Calculated properties

crystal; symmetry; system; functional; result
ordered NiSe0.5S0.5; P-6m2; (11-20) surface plane, 7.1 Å film; GGA-PBE; "mean NN distance 2.254 Å; film thickness (nucleus to nucleus) 7.524 Å; shortest interatomic distance 2.208 Å"
TiV2CN2; P-6m2; -; r²SCAN; magnetization M 0.31 μ_B/atom
KBi(CO3)2; R-3; -; DD-r²SCANH with spin-orbit coupling; bandgap difference (lowest direct − fundamental, DD-r2SCANH) 0.08 eV
Ni2ZnSe; I4/mmm; -; r²SCAN; bulk modulus 139 GPa